Calculated properties

the study of adsorption in HSE06 (starting from r2SCAN's structures) predicts that the (110) surface of chalcopyrite MgSiAs2 (space group I-42d) has a HSE06 ΔE$_{ads}$(H) of 0.01 eV. the study of adsorption in HSE06 (starting from r2SCAN's structures) predicts that the CSi (100) surface (space group I4cm) (slab: large) has a HSE06 ΔE$_{ads}$(H) of 0.08 eV.